Within a photodiode's simulation (drift-diffusion, with HSE06's gap and AMSET on r2SCAN's bands), ordered Mg0.5Zn0.5S (space group P-4m2) (remark: for evenly absorbed light, since the calculation absorbs none) is found to have a photodiode bandwidth of 1.92 GHz and a saturation current density of 284.5 A/cm².